First-principles data

Task: estimate the r²SCAN result for Pd₂Y₂O₅ [P4₂/m, #84].
Answer: m*_DOS (electrons) 1.6 m_0, effective DOS N_c (T = 300 K) 5.2e+19 cm⁻³, E_CB2 − E_CB1 0.98 eV, hole effective mass 3.3 m_0, hole density-of-states effective mass 4.9 m_0 and N_v at 300 K 2.7e+20 cm⁻³

Task: estimate the HSE result for ZrNbO4 [I41md].
Answer: largest absolute integrated magnetization in any Nb atomic sphere 0.48 Bohr magnetons